Simulation summary

Formula	Space group	System	Functional	Remark	Result
Al(SO4)F	C2/c	at 600 K	r2SCAN	-	frequency at which the normalised accumulated lattice thermal conductivity reaches 50% 134 cm^-1; frequency at which the normalised accumulated lattice thermal conductivity reaches 90% 466 cm^-1
Ca4Te2SeS	P2/m	-	HSE06+SOC	-	intrinsic carrier concentration n$_{i}$ at T = 900 K 2.8e+14 per cm³
C4H10N2S4	P21/c	-	PET-OMAD-S+D3(BJ) (machine-learned potential)	without LO-TO splitting	highest phonon wavenumber at q = 0 (without LO–TO splitting) 3228 cm^-1
BaAl$_{2}$O$_{7}$B$_{2}$	R32	-	HSE06	-	enthalpy of formation -3.0 eV per atom
HfS$_{3}$	P2$_{1}$/m	-	r2SCAN+SOC	-	thermopower S (undoped, T = 900 K) -327 μV/K
Cs4Fe2S5	P-1	-	HSE06	-	clamped-ion dielectric permittivity ε(∞) 4.05; index of refraction (n) 2.01; linear birefringence 0.281; reflectance in the transparent region below the gap 0.113; electronic polarizability 41.4 Å³ per formula unit
Al$_{2}$PbS$_{4}$	I422	-	SG4	-	lowest zone-center optical phonon frequency (negative if imaginary) 23.00 cm^-1; ⟨ε$_{∞}$⟩ 7.392; directionally averaged long-wavelength refractive index 2.719; Δn (n$_{e}$ − n$_{o}$) -0.115
In7FeSe8	P3m1	close pair	LDA	-	total spin magnetic moment of the cell 8 Bohr magnetons; max. atomic spin moment m$_{s}$ 3.134 Bohr magnetons
YInTlLaSe$_{4}$	P2/m	-	PBEsol	-	V/N 29 A^3/atom
Ca$_{3}$RhC$_{3}$N$_{3}$	P6$_{3}$/m	-	HSE06	-	calculated minimum direct energy gap 1.68 eV; bandgap calculated with spin–orbit coupling (SOC) 1.29 eV
ferroelectric orthorhombic HfO$_{2}$(110) deposited on orthorhombic BaTiO$_{3}$(010)	-	-	r2SCAN+rVV10 with HSE06 band edges	-	valence-band offset (HfO$_{2}$ minus BaTiO$_{3}$) -0.83 eV; conduction-band offset (HfO$_{2}$ minus BaTiO$_{3}$) 1.70 eV
Pb$_{3}$Pt$_{3}$Eu$_{2}$La	Amm2	-	r2SCAN	-	Pb 6p orbital occupancy per atom 2.6; normalized first moment of the occupied Pb 6p projected density of states about E$_{F}$ -2.68 eV
monoclinic NbYbO$_{4}$	-	-	r2SCAN	-	enthalpy of formation -3.3 eV per atom
bodieite (Bi$_{2}$SO$_{10}$Te$_{2}$)	-	hydrogen in an interstitial position	r2SCAN with HSE06 band edges	-	E$_{ZPL}$ (hole capture, initial charge -1) 2.96 eV; structural relaxation energy after a defect of charge -1 captures a hole 1.24 eV; luminescence peak if a centre of charge -1 captures a hole radiatively 1.72 eV; photoluminescence linewidth at 300 K for recombination of a valence-band hole with the defect in charge state -1 0.71 eV
UTl$_{2}$Te$_{2}$Br$_{2}$	P-1	-	r2SCAN+rVV10 shifted to the HSE06 gap	-	index of refraction at 25° to the b-axis for a wavelength of 589 nm 2.70; refractive index at 589 nm at 51° to the c axis 3.16; refractive index at 589 nm in a direction 34° from the a axis 3.57
Zn$_{3}$MgTe$_{4}$	I-42m	-	r2SCAN	-	bulk modulus B 46 GPa
Ir$_{3}$Ba$_{2}$	Cmce	-	r2SCAN	-	bulk modulus B 78 GPa
HfBaLi$_{2}$S$_{4}$	I-42m	-	r2SCAN shifted to the HSE06 gap	-	threshold energy for direct absorption of 1 per micrometer 4.32 eV; calculated absorption onset energy minus bandgap 0.45 eV; threshold energy for direct absorption of 10 per micrometer 4.49 eV; linear absorption coefficient (direct transitions, 589 nm) 0.00 per μm; ideal PCE at 0.5 μm absorber thickness (direct transitions only) 0.0 %
ReEuBa$_{2}$O$_{6}$	Fm-3m	-	r2SCAN	-	interband part of Im ε(ω) at a photon energy of 3 eV 0.09; interband part of Im ε(ω) at a photon energy of 5 eV 3.4
CdMgO$_{2}$	Pmmn	on the lattice of MgZnO2	r2SCANh	-	calculated smallest valence-to-conduction band gap at the same k-point 4.059 eV
Ni3Pt2Cu2	C2/m	-	r2SCAN	-	mean Ni Bader volume 10.5 Å^3; mean Pt Bader volume 16.7 Å^3; mean Cu Bader volume 10.7 Å^3
B$_{2}$NP	P-4m2	-	PBEsol	-	bulk modulus B 232 GPa
Sn$_{2}$PdSc	I4/mmm	-	r2SCAN	-	ε$_{1}$ at 633 nm -13; imaginary permittivity ε″ at 633 nm 24
InYO$_{2}$S	P4mm	-	PET-OMAD-S (machine-learned potential)	-	lowest zone-center optical phonon frequency (negative if imaginary) 120.8 cm^-1; mean κ$_{lat}$ (T = 300 K) 10.43 W/m-K; lattice contribution to the thermal conductivity normal to the c axis at 300 K 12.33 W/m-K; κ$_{L}$ along the c axis at 300 K 6.630 W/m-K; orientation-averaged phonon thermal conductivity at 300 K for isotopically pure material 10.46 W/m-K
CaTe	P6$_{3}$/mmc	+1.5% uniaxial strain along [1-100]	LDA	-	calculated smallest valence-to-conduction band gap at the same k-point 1.621 eV
Co(BC$_{4}$N$_{4}$)$_{2}$·2H$_{2}$O	C2	-	r2SCAN+rVV10	-	calculated density 1.62 g/cm3
PuAgBa$_{2}$O$_{6}$	I4/m	-	r2SCAN+U	-	net spin moment 0.0 Bohr magnetons per atom
RuMg$_{2}$H$_{6}$	Fm-3m	-2% uniaxial strain along [111]	PBEsol	-	electron band mass 0.71 m0
TiMoGaC	P63mc	-	r2SCAN	-	free-carrier plasma energy without interband screening 3.80 eV; smallest principal Drude plasma energy ħω_p 2.88 eV; energy of the lowest plasmon mode 19.20 eV; solar absorptance of an opaque sample 47 %; T$_{vis}$ of a 10 nm film 23 %; spectral extent of optical hyperbolicity 0.04 eV
Ga$_{2}$RaTe$_{4}$	I422	-	r2SCAN+rVV10 shifted to the HSE06 gap	-	ordinary refractive index at 589 nm 2.96; n$_{c}$(589 nm) 3.29
Li$_{2}$SnO$_{6}$H$_{6}$	P2$_{1}$/c	at 300 K	r2SCAN	-	median mean free path Λ of thermal energy carriers 34 nm; median speed of heat-carrying phonons 2.7 km s⁻¹; median phonon lifetime (heat-carrying modes) 11 ps
β-Eu$_{2}$SiO$_{4}$	-	-	r2SCAN	-	enthalpy of formation -3.2 eV per atom